crystal	space group	method	net magnetization [μB per atom]
cubic MnNi$_{7}$	#225	r2SCAN+rVV10	1.05
monoclinic La$_{4}$Ti$_{9}$Si$_{4}$O$_{30}$	#12	r2SCAN+U	0.09
monoclinic PdSeO$_{4}$	#15	hybrid DFT (HSE06)	0.00
orthorhombic Hf$_{2}$ZrO$_{3}$N$_{2}$	#63	DFT (r2SCAN)	0.00